| formula | functional | result |
|---|---|---|
| Fm-3m Ir(100) on Fm-3m NaCl(100) | r²SCAN+rVV10 | shortest nearest-neighbor distance across the interface 2.65 Å; interfacial dipole energy 2.52 eV |
| I-42d AgInS2(101) on I-42d MgGeP2(101) | r²SCAN+rVV10 | distance between the closest film and substrate atoms 2.38 Å |
| hexagonal NbAu<sub>2</sub>(11-20)/tetragonal SrWO<sub>4</sub>(001) junction | r²SCAN+rVV10 | shortest nearest-neighbor distance across the interface 1.84 Å; interfacial dipole energy 1.03 eV |
| I4/mcm Ta2B(101) on R-3m GeSb2Te4(0001) | r²SCAN+rVV10 | shortest nearest-neighbor distance across the interface 2.59 Å; interfacial dipole energy -0.78 eV |
| cubic NiAl(110)/tetragonal PrSF(001) junction | r²SCAN+rVV10 | shortest nearest-neighbor distance across the interface 2.34 Å; interfacial dipole energy 0.20 eV |
| hexagonal PtSb(10-10)/orthorhombic GeS(100) junction | r²SCAN+rVV10 | shortest nearest-neighbor distance across the interface 3.08 Å; interfacial dipole energy 0.18 eV |
| orthorhombic MoP<sub>2</sub>(010)/tetragonal ZrGeO<sub>4</sub>(001) junction | r²SCAN+rVV10 | shortest nearest-neighbor distance across the interface 1.71 Å; interfacial dipole energy 0.66 eV |
| orthorhombic Cu<sub>2</sub>SnTe<sub>3</sub>(101)/orthorhombic Ca<sub>3</sub>SiO(110) junction | r²SCAN+rVV10 | shortest nearest-neighbor distance across the interface 2.28 Å; interfacial dipole energy 1.78 eV |
| cubic YSb(100)/cubic GeTe(100) junction | r²SCAN+rVV10 | shortest nearest-neighbor distance across the interface 2.91 Å; interfacial dipole energy -0.282 eV |
| C2/m Ni3Sn4(001) on Pn-3m SiC2N4(110) | r²SCAN+rVV10 | shortest nearest-neighbor distance across the interface 2.00 Å; interfacial dipole energy -1.10 eV |